DFT results

r²SCAN run on Ca1 Ga4 Pt1 [Cmcm, #63] finished: absorption of a small sphere in water (400 to 700 nm) = 14 μm²/μm³, absorption of a small sphere in water (700 to 1350 nm) = 4.0 μm²/μm³
r2SCAN+rVV10 with HSE06 band edges run on Rb2(C6HO4Cl2)2(C6H2O4Cl2)·6H2O [P-1, #2], vacancy on the hydrogen sublattice (V_H), Wyckoff position 2i (0.09, 0.22, 0.41), chemical potentials set by the decomposition products (remark: further charges may be stable) finished: formation energy with Fermi level in mid gap = 1.29 eV
PBEsol run on Nb2Si [I4/mcm] finished: resistivity times mean free path, ρλ (along c) = 13.76 10⁻¹⁶ Ω m²
PBEsol run on C1 Hf1 Sb1 Zr1 [P-6m2, #187] finished: bulk modulus = 150 GPa
LDA run on B20 rhenium monosilicide finished: density of states within about 0.2 eV of the Fermi level = 0.635 states/eV per atom
r2SCAN+U and PBEsol+U run on Sr4Fe4O11 [Cmmm] finished: static permittivity = 32
r2SCAN+rVV10 run on Ba2IrSi [R3m] finished: states at Fermi level with spin-orbit coupling = 0.80 per eV per atom
AM05 run on MgHgZn2Te4 [P3m1] finished: hole mass (harmonic mean over directions) = 0.161 m_e
PET-OMat-S (machine-learned potential) run on Ir7 Rh1 [Fm-3m, #225] finished: lowest optical phonon at the zone centre (negative if imaginary) = 102.8 cm⁻¹
r2SCAN with HSE06 band edges run on Nb4N5/InP (001) (remark: this method failed its lab check) finished: electron barrier = 0.43 eV, hole barrier = 0.91 eV
Meep, on r2SCAN+U with the gap of HSE06 run on monoclinic TiO [C2/m] finished: wire-grid extinction ratio at 365 nm = 13.3 dB, wire-grid transmittance at 365 nm = 61 %
MACE-MPA-0 (machine-learned potential) run on CdCo2P2 [I4/mmm], +1.5% biaxial strain in the (100) plane finished: lowest optical phonon at the zone centre (negative if imaginary) = 107.1 cm⁻¹
HSE06 run on In1 Pd3 [Pm-3m, #221], +0.75% isotropic strain within the (111) plane finished: computed band gap = 0.0 eV
r2SCAN+rVV10 run on R-3m GaGeTe(0001) on Fm-3m GeTe(111) finished: shortest distance across = 3.38 Å, interface dipole = -0.131 eV
r2SCAN, from the optical spectrum run on Cl2 H1 Sc2 [P-3m1, #164] finished: plasma energy of the free electrons = 2.10 eV
r²SCAN run on C1 F1 N2 Y1 [Cmcm, #63] finished: field gradient Vzz (Y) = -8.87 ×10²¹ V/m², field gradient's asymmetry (Y) = 0.79, field gradient Vzz (C) = -4.35 ×10²¹ V/m², field gradient's asymmetry (C) = 0.04, field gradient Vzz (N) = 1.41 ×10²¹ V/m², field gradient's asymmetry (N) = 0.35
r2SCAN+rVV10 run on Br6 Li1 Pb2 Rb1 [R3, #146] finished: nearest neighbours (Li–Br) = 2.80 Å, nearest neighbours (Pb–Br) = 2.95 Å, nearest neighbours (Rb–Br) = 3.27 Å
HSE06 run on Cd1 Cu2 Ge1 S1 Te3 [Cm, #8], cobalt replacing copper (Co_Cu) finished: transition level above valence band (+1/0) = 0.45 eV, transition level below conduction band (+1/0) = 0.31 eV
r²SCAN run on Al1 Ba3 F1 O4 (100) surface [Pnma, #62], O (out of OF) termination above F (out of OF), 2 Ba, Al, 2 O, Ba, O, O, Ba, 2 O, Al, 2 Ba, OF, OF and 2 Ba finished: outer atoms move out from slab middle (O) = -0.24 Å
r²SCAN run on Al1 Au2 In1 Li4 [P-4m2, #115] finished: unscreened plasma energy of free electrons = 7.25 eV, lowest plasmon = 3.12 eV, width of clear window above plasmon = 0.00 eV, plasmonic quality −ε1/ε2 at 633 nm = 4.4, sunlight absorbed by an opaque piece = 17 %, daylight through a 10 nm film = 59 %
r²SCAN run on Pd2Si/BP (001) finished: interface energy = 1.06 J/m²
r2SCAN+U run on Nb3 O6 V1 [C2221, #20] finished: volume = 12 Å³ per atom
r²SCAN run on Al1 La1 Zn3 [Cmme, #67] finished: interband ε2 (0.5 eV) = 51, interband ε2 (0.75 eV) = 42, interband ε2 (1 eV) = 26, interband ε2 (1.25 eV) = 20, interband ε2 (1.5 eV) = 18, interband ε2 (2 eV) = 20
r2SCAN with spin–orbit coupling run on Nb2Fe3Ir [R-3m] finished: orbital moments (spins along c, Fe) = 0.079 μB, orbital moments (spins along a, Fe) = 0.086 μB
r2SCAN with spin–orbit coupling run on Ba3 Cl10 Sr2 [R-3m, #166] finished: valence spin splitting = 0.00 meV, valence spin splitting coefficient α = 0.00 eV Å, conduction spin splitting = 0.00 meV, conduction spin splitting coefficient α = 0.00 eV Å
r²SCAN run on Al1 B2 Mg2 Rh5 [P4/mbm, #127], neutral vacancy on the rhodium sublattice (V_Rh), 8j site at (0.07, 0.21, 0.5), Rh-rich conditions finished: defect formation energy = 2.6 eV
r²SCAN run on MnRh6In5 [Cmmm] finished: log moment slope with log volume = 0.23
r2SCAN+rVV10 run on Br5 Cs1 Tl2 Zn1 [I4/mcm, #140] finished: mean Bader basin volume (Cs) = 36.4 Å³, mean Bader basin volume (Tl) = 30.6 Å³, mean Bader basin volume (Zn) = 13.5 Å³, mean Bader basin volume (Br) = 36.6 Å³
r²SCAN run on LiTiCoGe [F-43m] finished: net moment = 0.0 μB per atom
r²SCAN run on Ge2 Mg1 Sr3 [Ibam, #72] finished: vibrational free energy (50 K) = 22 meV/atom, vibrational free energy (100 K) = 16 meV/atom, vibrational free energy (200 K) = -10 meV/atom, vibrational free energy (298 K) = -47 meV/atom, vibrational free energy (600 K) = -205 meV/atom, vibrational free energy (1000 K) = -475 meV/atom
r²SCAN run on Ba1 Sr1 [Fd-3m, #227] (remark: doubtful: two programs disagree under PBEsol) finished: resistivity at 300 K = 68 μΩ cm
r²SCAN run on Ag1 Ga1 O4 Zn2 [I-42m, #121] (remark: signs depend on the cell's orientation) finished: second-harmonic coefficient (d14) = 69.5 pm/V